DFT results

compound, symmetry, method, bulk modulus B0 [GPa]
La4GeTe3, I4/mmm, r²SCAN+rVV10, 60
cubic La₃ZrO, Pm-3m, r²SCAN+rVV10, 66
tetragonal VMnPd₆, P4/mmm, DFT (r2SCAN), 169
FeBe, P4/mmm, DFT (r2SCAN), 159
tetragonal La₄Mn₃RuSi₄, P-4m2, DFT (r2SCAN), 60
hexagonal MoTaSe₄, P-6m2, HSE06+D3(BJ), 65
CdTe2, Pa-3, r²SCAN+rVV10, 47
monoclinic Sc₆BiAs₂Se₃, C2/m, hybrid DFT (HSE06), 86
tetragonal SrCa₂LaPd, P4/mmm, DFT (r2SCAN), 29
Tb3Fe5O12, Ia-3d, BEEF-vdW, 144
tetragonal Li₃Mn₅Ni₅Ge₅, I-4m2, DFT (r2SCAN), 111
C10H17Br2N3, P21, r²SCAN+rVV10, 13
orthorhombic Rh₆CuGa₅, Cmmm, DFT (r2SCAN), 214
orthorhombic C₁₅H₁₁NS, Cmc2₁, r²SCAN+rVV10, 12
cubic BaPbSc₄O₈, F-43m, SevenNet-0 (machine-learned potential), 116
tetragonal BaScF₅, P4/mmm, PET-MAD-S 1.6 (machine-learned potential), 103
Ti2ZnN, R-3m, DFT (r2SCAN), 151
Lu2Mn2O7, Fd-3m, DFT (r2SCAN), 221
Y2ZrCu, P4/mmm, DFT (r2SCAN), 65
trigonal Ta₄W₂Ti₃, P-3m1, DFT-PBEsol, 196
trigonal Sr₃ZnNb₂O₉, P-3m1, DFT (r2SCAN), 157
cubic VFeRhZn, F-43m, DFT (r2SCAN), 177
trigonal Fe₇SnAl₄, P-3m1, DFT-PBEsol, 144
Y5Mg, Cm, DFT (r2SCAN), 40